Simulation summary

cubic LiMgIrAl intermetallic in No. 216
functional: PBEsol
resistivity at 300 K of a square wire 8 nm wide, with spin-orbit coupling: 20.8 μΩ cm